r2SCAN predicts that Yb on Ta's site in amorphous Ta2O5 (mean over sites, Fermi level at the valence band's top, against fcc Yb and bcc Ta) (remark: the same calculation in HSE06 failed its lab check; a learned potential made the glass; a lower structure may be missing) has a defect formation energy E<sub>f</sub> in the -2 charge state of 5.07 eV. r2SCAN predicts that a H interstitial defect in NbO glass (atomic ratio Nb:O = 28.6:71.4) (arithmetic mean over sites, Fermi level at E<sub>V</sub>, with respect to molecular H<sub>2</sub>) (remark: the same calculation in HSE06 failed its lab check; a learned potential made the glass) has a defect formation energy E<sub>f</sub> in the +1 charge state of -3.13 eV, a defect formation energy E<sub>f</sub> in the 0 charge state of 0.16 eV and a defect formation energy E<sub>f</sub> in the -1 charge state of 3.44 eV.